DFT results

triclinic La2PdPtY3 in P-1 | r2SCAN | longest distance from Y to its first shell of neighbours: 3.034 Å
monoclinic O12Rh2Y5 in C2/m, under 16 GPa pressure | r2SCAN | longest distance from Y to its first shell of neighbours: 2.330 Å | change in volume: -7.916 %